At the DFT-r2SCAN level, Ga₃Pd₂Sr₄ (space group C2/m) shows an energy above hull of 84 meV/atom, a cohesive energy of 3.19 eV/atom, a states at Fermi level of 0.47 per eV per atom, an unenhanced Sommerfeld coefficient of 9.99 mJ/(mol K²) and a density of 5.18 g/cm³.
At the DFT-r2SCAN level, RhTl₂S₃ (space group P2₁/m) shows an energy above hull of 61 meV/atom, a cohesive energy of 3.52 eV/atom, a states at Fermi level of 0.37 per eV per atom, an unenhanced Sommerfeld coefficient of 5.22 mJ/(mol K²), a density of 7.64 g/cm³ and a formation energy with spin-orbit coupling of -0.406 eV/atom.
According to DFT-r2SCAN, V₅S₈ (space group C2/m) has a vibrational entropy (50 K) of 13 J/(mol K), a vibrational entropy (100 K) of 68 J/(mol K), a vibrational entropy (200 K) of 200 J/(mol K), a vibrational entropy (298 K) of 307 J/(mol K), a vibrational entropy (600 K) of 517 J/(mol K) and a vibrational entropy (1000 K) of 680 J/(mol K).
According to DFT-r2SCAN, ordered ScTe₀.₅Se₀.₅ (space group P6̄m2) has an energy above hull of 66 meV/atom, a cohesive energy of 4.76 eV/atom, a states at Fermi level of 0.59 per eV per atom, an unenhanced Sommerfeld coefficient of 2.76 mJ/(mol K²), a density of 5.33 g/cm³ and a formation energy with spin-orbit coupling of -1.539 eV/atom.
According to DFT-r2SCAN, AlCuHf (space group Imm2) has an energy above hull of 56 meV/atom, a cohesive energy of 5.00 eV/atom, a states at Fermi level of 0.49 per eV per atom, an unenhanced Sommerfeld coefficient of 3.45 mJ/(mol K²), a density of 9.16 g/cm³ and a formation energy with spin-orbit coupling of -0.385 eV/atom.
According to DFT-r2SCAN, La2NiPN (space group P21/m) has an energy above hull of 45 meV/atom, a cohesive energy of 5.47 eV/atom, a states at Fermi level of 0.26 per eV per atom, an unenhanced Sommerfeld coefficient of 3.05 mJ/(mol K²) and a density of 6.49 g/cm³.
At the r2SCAN+rVV10 level, glassy Si₀.₂₉₆C₀.₅₆₈N₀.₁₃₆:H (19 at.% H, 2.777 g/cm3) (remark: a learned potential made the glass) shows a vibrational entropy at 300 K of 0.861 k_B per atom and a zero-point energy of 162 meV/atom.
According to PBEsol+DMFT, CsCl-type AlCo (+1% (111) biaxial strain) has an electronic heat capacity coefficient γ of 2.198 mJ/(mol K²).